Formula & Space group & Theory & Result \\
\hline
Mg₄CdZnS₆ & P2/m & PBEsol & lowest optical phonon frequency at Γ (imaginary shown as negative) 68.89 cm-1; ⟨ε∞⟩ 6.607; lattice thermal conductivity at 300 K, averaged over x, y and z 1.656 W/(m·K); average κL at 300 K (isotopically pure) 1.663 W/(m·K); orientationally averaged refractive index in the long-wavelength limit 2.571 \\
W2Ta3Ni & Cm & HISS & mean density of states in a window of roughly ±0.2 eV centred on EF 0.561 states/eV per atom \\